Computed values

At the r2SCAN with HSE06 band edges level, potassium substituting for barium in BaAgScS3 (space group Pnma, No. 62) shows a (−1/0) level relative to the valence band maximum of 0.04 eV and a (−1/0) level's depth below the conduction band minimum of 1.85 eV.
According to hybrid DFT (HSE06), a beryllium–beryllium defect pair (Be_B–Be_B) in BN (space group F-43m, No. 216) (remark: a level of Be_B–Be_B(0) may be missing) has a (−1/0) level relative to the valence band maximum of 0.25 eV and a (−1/0) level's depth below the conduction band minimum of 5.54 eV.
At the r2SCAN with HSE06 band edges level, a lanthanum-on-zinc antisite defect in ZrCuSiAs-type LaZnAsO (space group P4/nmm, No. 129) shows a (0/+1) level relative to the valence band maximum of 1.30 eV and a (0/+1) level's depth below the conduction band minimum of 0.01 eV.
According to hybrid DFT (HSE06), lanthanum substituting for mercury in stannite Cu2HgSiTe4 (space group I-42m, No. 121) has a (0/+1) level relative to the valence band maximum of 0.84 eV and a (0/+1) level's depth below the conduction band minimum of 0.00 eV.